Simulation summary

Compound & Symmetry & Functional & Remark & Highest-frequency Γ mode without LO–TO splitting [1/cm] \\
\hline
CuCoSnS$_{4}$ & Imma & r2SCAN & without LO-TO splitting & 401 \\
Mg$_{3}$PN & P4/mbm & r2SCAN & without LO-TO splitting & 580 \\
InB4N5 & I-4m2 & HSE06 & without LO-TO splitting & 1184 \\
Hg5Te4Se & R3m & r²SCAN+rVV10 & without LO-TO splitting & 162 \\